Computed values

r²SCAN+rVV10 gives (TiO2)0.701(Bi2O3)0.299 glass (remark: a learned potential made the glass) a phonon entropy Sph (T = 300 K) of 2.69 k_B per atom and a zero-point energy per atom of 63.4 meV per atom. r2SCAN predicts that Y11Mg9Ag4 (Cmmm, #65) has an E above hull of 8 meV per atom, a cohesive energy of 3.19 eV/atom, a Fermi-level density of states of 0.90 per eV per atom, an unrenormalised electronic heat capacity coefficient of 50.9 mJ/(mol K²) and a mass density of 4.27 g/cm^3. r²SCAN+U predicts that InPu2F8 (Cm, #8) has an E above hull of 131 meV per atom, a Fermi-level density of states of 0.77 per eV per atom, an unrenormalised electronic heat capacity coefficient of 19.9 mJ/(mol K²), a mass density of 7.23 g/cm^3 and a DOS(EF) (with SOC) of 0.77 per eV per atom. PBEsol+DMFT gives La2ZrTiSi2 (P-4m2, #115) an electronic specific-heat coefficient γ of 23.622 mJ/(mol K²).